Simulation summary

formula & symmetry & theory & remark & result \\
\hline
Ga₅AlN₄P₂ & P3m1, no. 156 & DFT-HSE06 & - & formation energy from the elements -0.39 eV atom⁻¹ \\
Zr₃IrCoNiAl₃ & P6̄, no. 174 & SevenNet-0 (machine-learned potential) & without LO-TO splitting & top zone-centre optical mode 278 cm⁻¹ \\